DFT results

compound & symmetry & system & theory & remark & result \\
\hline
LuCoC & P4₂/mmc & (103)-oriented surface, outermost layer a half layer of Co, subsurface Lu & r²SCAN & - & workfunction 3.77 eV \\
Zr2PtGa2 & P4/mbm & - & r²SCAN & - & nearest-neighbour spacing d(Ga–Ga) 2.49 Å; nearest-neighbour Pt–Ga distance 2.53 Å; nearest-neighbour Zr–Ga distance 2.75 Å \\
TiTa₂Au & P4mm & - & r²SCAN & - & lightness in the CIE L*a*b* color space 78; a* 0.00; CIELAB b* (+ yellow, − blue) 5; colour coordinate C* (CIELAB) 5 \\
PdS2O5 & Cmcm & - & HSE06 & - & calculated band-gap energy 2.50 eV \\
NaC3O3 & Fddd & - & r²SCAN & - & E_above_hull 268 meV atom⁻¹; cohesive energy (E_coh) 5.62 eV/atom; density 2.23 g/cm³ \\
GaGeSbSe & P3m1 & - & r²SCAN+rVV10 & - & out-of-plane distance between a layer's outermost nuclei 4.75 Å; relaxation strain of the exfoliated layer -0.5 %; basal spacing of the crystal 8.05 Å; shortest interlayer contact 4.03 Å \\
Mn₂CoO₆ & C2/m & freestanding sheet, 1 ML & r²SCAN+D3(BJ) & not the ground state & cleavage energy Ecl 0.30 J/m^2 \\
CuCr(NH3)4O4 & C2/c & - & r²SCAN+rVV10 & - & E(VB) − E(VB−1) in the spin channel of the valence-band maximum 0.00 eV \\
Cu₂Al₂Te₃Se & C2 & - & PBEsol & - & mean atomic volume 25.4 Å3/atom \\
amorphous Si56Al44 oxynitride with 11% N & - & - & HSE06 & a learned potential made the glass & calculated electronic band gap taking tail states into account 4.779 eV \\
TiMnB₃ & Cmcm & - & r²SCAN & - & second-order elastic constant C44 240 GPa; second-order elastic constant C55 246 GPa; second-order elastic constant C66 230 GPa \\
TbRu₂B₂ & I4/mmm & -0.5% uniaxial deformation along [110] & PBEsol & - & N(E) within ~0.2 eV of EF 1.662 states/eV per atom; electron spin polarization in an energy window around EF -64.47 %; highest spin magnetic moment among all atomic sites 5.957 Bohr magnetons; strain energy Es 0.286 meV atom⁻¹; stress along the uniaxial loading direction (positive for tension) -1.084 GPa \\
Sr2YRuO6 & Fm-3m & - & r²SCAN + SOC & - & local orbital moment on O for spin quantisation along the c axis 0.003 Bohr magnetons; mL(O) with spins along the a direction 0.003 Bohr magnetons \\
TiAl3-type NbGa₃ & - & - & r²SCAN & - & second-order elastic constant C11 264 GPa; second-order elastic constant C12 104 GPa; second-order elastic constant C13 55.8 GPa; second-order elastic constant C33 275 GPa; second-order elastic constant C44 88.0 GPa; second-order elastic constant C66 127 GPa \\
MnIrPtAl & I4̄m2 & - & r²SCAN & - & B0 216 GPa \\
NaCl-type TbTe & - & - & r²SCAN+rVV10 & - & nearest-neighbour Tb–Te distance 3.07 Å \\